| compound | space group | method | result |
|---|---|---|---|
| C26H37ClO6SSi | P1, no. 1 | r2SCAN+rVV10 | principal EFG component V_zz at the Cl site 37.9 ×10²¹ V/m²; asymmetry parameter of the electric field gradient at Cl 0.10; Cl NQCC (absolute value) 74.9 MHz; highest-frequency Cl NQR line 37.5 MHz |
| Li8BaAg4 | I4/mmm, no. 139 | r2SCAN | principal EFG component V_zz at the Ba site 1.10 ×10²¹ V/m²; asymmetry parameter of the electric field gradient at Ba 0.00; Ba NQCC (absolute value) 6.25 MHz; highest-frequency Ba NQR line 3.13 MHz; principal EFG component V_zz at the Ag site 8.99 ×10²¹ V/m²; asymmetry parameter of the electric field gradient at Ag 0.97 |
| ZnFeSnF6 | C2, no. 5 | r2SCAN+U | principal EFG component V_zz at the Sn site 2.11 ×10²¹ V/m²; asymmetry parameter of the electric field gradient at Sn 0.90 |
| Li3CrO4 | P2_12_12_1, no. 19 | r2SCAN+U | principal EFG component V_zz at the Cr site 9.28 ×10²¹ V/m²; asymmetry parameter of the electric field gradient at Cr 0.53; Cr NQCC (absolute value) 33.7 MHz; highest-frequency Cr NQR line 17.6 MHz |
| K2Cd3O4 | C2/c | r2SCAN | principal EFG component V_zz at the K site 1.92 ×10²¹ V/m²; asymmetry parameter of the electric field gradient at K 0.57; K NQCC (absolute value) 2.81 MHz; highest-frequency K NQR line 1.48 MHz |
| La2GaSb | Cmcm, no. 63 | r2SCAN+rVV10 | principal EFG component V_zz at the Ga site -6.25 ×10²¹ V/m²; asymmetry parameter of the electric field gradient at Ga 0.37; Ga NQCC (absolute value) 25.8 MHz; highest-frequency Ga NQR line 13.2 MHz; principal EFG component V_zz at the Sb site -0.36 ×10²¹ V/m²; asymmetry parameter of the electric field gradient at Sb 0.54 |
| SrTeS3 | Pnma, no. 62 | r2SCAN+rVV10 | principal EFG component V_zz at the Sr site -3.54 ×10²¹ V/m²; asymmetry parameter of the electric field gradient at Sr 0.22; Sr NQCC (absolute value) 26.1 MHz; highest-frequency Sr NQR line 4.33 MHz; principal EFG component V_zz at the Te site -34.5 ×10²¹ V/m²; asymmetry parameter of the electric field gradient at Te 0.11 |
| FeCrO3 | R-3, no. 148 | r2SCAN+U | principal EFG component V_zz at the Fe site 2.36 ×10²¹ V/m²; asymmetry parameter of the electric field gradient at Fe 0.00; principal EFG component V_zz at the Cr site 0.72 ×10²¹ V/m²; asymmetry parameter of the electric field gradient at Cr 0.00; Cr NQCC (absolute value) 2.60 MHz; highest-frequency Cr NQR line 1.30 MHz |
| VZn13 | C2/m, no. 12 | r2SCAN | principal EFG component V_zz at the V site -2.66 ×10²¹ V/m²; asymmetry parameter of the electric field gradient at V 0.32; V NQCC (absolute value) 3.35 MHz; highest-frequency V NQR line 0.710 MHz |
| MgPt2B | P6222 | r2SCAN | principal EFG component V_zz at the Mg site -1.04 ×10²¹ V/m²; asymmetry parameter of the electric field gradient at Mg 0.69; Mg NQCC (absolute value) 5.02 MHz; highest-frequency Mg NQR line 1.40 MHz; principal EFG component V_zz at the B site 1.38 ×10²¹ V/m²; asymmetry parameter of the electric field gradient at B 0.52 |
| NaLiPu2Se4 | Cmcm | r2SCAN+rVV10 | principal EFG component V_zz at the Na site 0.45 ×10²¹ V/m²; asymmetry parameter of the electric field gradient at Na 0.40; Na NQCC (absolute value) 1.12 MHz; highest-frequency Na NQR line 0.575 MHz; principal EFG component V_zz at the Li site 0.05 ×10²¹ V/m²; asymmetry parameter of the electric field gradient at Li 0.66 |
| SrRuIrSi2 | I-4m2, no. 119 | r2SCAN | principal EFG component V_zz at the Sr site -7.49 ×10²¹ V/m²; asymmetry parameter of the electric field gradient at Sr 0.00; Sr NQCC (absolute value) 55.2 MHz; highest-frequency Sr NQR line 9.20 MHz; asymmetry parameter of the electric field gradient at Ru 0.00 |